DFT results

According to r2SCAN, tetragonal IrRuBaAs₂ in I-4m2 has a unit cell volume of 215.7 Å³ and a number of formula units Z of 2.

According to PET-OMat-S (machine-learned potential), orthorhombic Ni₂RbCs₃O₄ in Amm2 has a unit cell volume of 527.7 Å³ and a number of formula units Z of 2.

According to HSE06, rhombohedral TaKO₃ in R-3 has a unit cell volume (hexagonal axes) of 460.2 Å³, a number of atoms in the cell of 30 and a volume per atom of 15.34 Å³.

At the r2SCAN level, tetragonal InZn₃N₃ in P-4m2 shows a unit cell volume (56 atoms) of 716.2 Å³ and a volume per atom of 12.79 Å³.

According to rSCAN, cubic ordered InSb₀.₂₅As₀.₇₅ in P-43m has a unit cell volume (8 atoms) of 241.3 Å³.

According to PBE+D3(BJ), Cd2ZnCl6 in P-3m1 has a unit cell volume (Z = 1) of 214.6 Å³.

At the rev-vdW-DF2 level, orthorhombic NbS₂ in Cmcm shows a unit cell volume of 225.9 Å³ and a number of formula units Z of 4.

At the r2SCAN level, Pd3Pb2S2 in R-3m shows a unit cell volume (hexagonal axes, Z = 3) of 437.2 Å³.

According to r2SCAN+rVV10, monoclinic NaGe in C2/c has a unit cell volume of 762.6 Å³, a number of atoms in the cell of 32 and a volume per atom of 23.83 Å³.

At the PBEsol level, orthorhombic PbMgS₂ in Pmmn shows a unit cell volume (8 atoms) of 173.9 Å³.

At the rev-vdW-DF2 level, tetragonal In₂BaO₄ in I4₁/amd shows a unit cell volume of 456.5 Å³ and a number of formula units Z of 4.

At the r2SCAN+U level, Ba3InPu2O9 in P1 shows a unit cell volume (15 atoms) of 242.2 Å³ and a volume per atom of 16.15 Å³.